Computed values

Ni2CoIr3S8 (space group R-3m, No. 166) by r2SCAN -> mass density 7.38 g/cm^3, ΔE vs. competing phases 15 meV atom⁻¹, crystal binding energy relative to isolated atoms 4.69 eV atom⁻¹, total density of states (TDOS) at E_F 0.49 per eV per atom
CsGaS2-mC16 by r2SCAN -> mass density 3.51 g/cm^3, ΔE vs. competing phases 12 meV atom⁻¹, crystal binding energy relative to isolated atoms 3.61 eV atom⁻¹
Mg2TaN3 (space group C2/m, No. 12) by r2SCAN -> mass density 7.23 g/cm^3, ΔE vs. competing phases -205 meV atom⁻¹, crystal binding energy relative to isolated atoms 5.61 eV atom⁻¹
Se-As-Ag-Ge glass (23 at.% As, 21 at.% Ag and 9 at.% Ge, balance Se) by r²SCAN+rVV10 (remark: a learned potential made the glass) -> ρ 5.574 g/cm^3, Young's modulus of elasticity 29.209 GPa, mean number of nearest neighbours 3.593, bond length averaged over all bonds 2.581 angstrom, formation energy per atom (E_form) -0.071 eV atom⁻¹
Zr3SiO8 (space group I-42m, No. 121) by r2SCAN -> mass density 5.53 g/cm^3, ΔE vs. competing phases 47 meV atom⁻¹, crystal binding energy relative to isolated atoms 7.24 eV atom⁻¹
Li4Hg2P2Se (space group P-3m1) by r²SCAN+rVV10 -> mass density 5.60 g/cm^3, ΔE vs. competing phases 92 meV atom⁻¹, crystal binding energy relative to isolated atoms 2.63 eV atom⁻¹
InSn4Te5 (space group R-3m) by r²SCAN+rVV10 -> mass density 6.54 g/cm^3, ΔE vs. competing phases 17 meV atom⁻¹, crystal binding energy relative to isolated atoms 3.20 eV atom⁻¹, total density of states (TDOS) at E_F 0.31 per eV per atom
Ag2Mg2CdTe4 (space group P-3m1, No. 164) by r²SCAN+rVV10 -> mass density 6.35 g/cm^3, ΔE vs. competing phases 66 meV atom⁻¹, crystal binding energy relative to isolated atoms 2.90 eV atom⁻¹
Li14ZnNb14O42 (space group R3, No. 146), treated as non-magnetic by r2SCAN -> mass density 4.53 g/cm^3, crystal binding energy relative to isolated atoms 5.99 eV atom⁻¹
Hf-Ta-O glass (cation ratio Hf:Ta = 92:8) by r²SCAN+rVV10 (remark: a learned potential made the glass) -> ρ 9.421 g/cm^3, Young's modulus of elasticity 139.157 GPa, average cation coordination 6.404, bond length averaged over all bonds 2.097 angstrom, formation energy per atom (E_form) -3.661 eV atom⁻¹
Ca3CuSn2 (space group P4/mmm) by r2SCAN -> mass density 4.494 g/cm^3, average nearest-neighbor distance 3.201 angstrom, lattice constant a 3.552 angstrom, unit cell dimension c 12.33 angstrom, average of the 8 shortest interatomic distances from the Cu site 3.070 angstrom
(Ti0.68Zr0.32)O2 glass by r²SCAN+rVV10 (remark: a learned potential made the glass) -> ρ 4.42 g/cm^3
niobium titanium hafnium zirconium oxide glass (Nb0.6Ti0.19Hf0.13Zr0.08O2.3) by r²SCAN+rVV10 (remark: a learned potential made the glass) -> ρ 5.048 g/cm^3, Young's modulus of elasticity 96.133 GPa, average cation coordination 5.822, bond length averaged over all bonds 1.991 angstrom, formation energy per atom (E_form) -3.089 eV atom⁻¹
MgCdZn2Te4 (space group I-42m, No. 121) by r²SCAN+rVV10 -> mass density 5.18 g/cm^3, ΔE vs. competing phases 16 meV atom⁻¹, crystal binding energy relative to isolated atoms 2.69 eV atom⁻¹
Sc2ZrTaN5 (space group Cmc21) by r2SCAN -> mass density 6.94 g/cm^3, ΔE vs. competing phases 42 meV atom⁻¹, crystal binding energy relative to isolated atoms 6.85 eV atom⁻¹
Nb2Ru3Cd (space group P-3m1, No. 164) by r2SCAN -> mass density 10.54 g/cm^3, ΔE vs. competing phases 9 meV atom⁻¹, crystal binding energy relative to isolated atoms 5.72 eV atom⁻¹, total density of states (TDOS) at E_F 0.17 per eV per atom
KTlRhMo2O3(PO4)3 (space group P21/m, No. 11) by r²SCAN+U -> mass density 4.64 g/cm^3
Ba6AgIn3 (space group P21/m, No. 11) by r²SCAN+rVV10 -> mass density 5.46 g/cm^3, ΔE vs. competing phases 39 meV atom⁻¹, crystal binding energy relative to isolated atoms 2.84 eV atom⁻¹, total density of states (TDOS) at E_F 0.66 per eV per atom
Zr-N glass (28 at.% N, balance Zr) by r2SCAN (remark: a learned potential made the glass) -> ρ 6.425 g/cm^3, mean number of nearest neighbours 10.7, bond length averaged over all bonds 2.932 angstrom, formation energy per atom (E_form) -0.873 eV atom⁻¹
Se-Ga-Ge glass (28 at.% Ga and 28 at.% Ge, balance Se) by r²SCAN+rVV10 (remark: a learned potential made the glass) -> ρ 4.86 g/cm^3
Sc2NS (space group R-3m, No. 166) by r2SCAN -> mass density 3.94 g/cm^3, ΔE vs. competing phases 43 meV atom⁻¹, crystal binding energy relative to isolated atoms 6.05 eV atom⁻¹
guanajuatite (bismuth(III) selenide) by r²SCAN+rVV10 -> mass density 7.65 g/cm^3, ΔE vs. competing phases 11 meV atom⁻¹, crystal binding energy relative to isolated atoms 3.07 eV atom⁻¹; vs observed: Bi2Se3 (R-3m): cohesive energy = 2.62 eV per atom (heats of formation); Bi2Se3 (tetradymite, R-3m): density = 7.51 g/cm³
HfMn3Co8Si4 (space group Pm-3m, No. 221) by r2SCAN -> mass density 8.41 g/cm^3, ΔE vs. competing phases 43 meV atom⁻¹, crystal binding energy relative to isolated atoms 5.02 eV atom⁻¹, total density of states (TDOS) at E_F 0.23 per eV per atom
silicon magnesium oxide glass (Si0.7Mg0.3O1.7) by a learned potential -> ρ 2.395 g/cm^3, total atom concentration 71.924 atoms/nm³, mean coordination of the cations 4.185